Simulation summary

crystal & symmetry & system & method & result \\
\hline
O$_{5}$PbSr$_{4}$ & I4, #79 & - & hybrid DFT (HSE06) & theoretical band gap 3.77 eV \\
Sr3EuRhO6 & R-3c & (11-20) surface, ending in 2 Sr over 2 O & DFT (r2SCAN) & m$_{loc}$ of the uppermost Eu sites 6.03 μ_B \\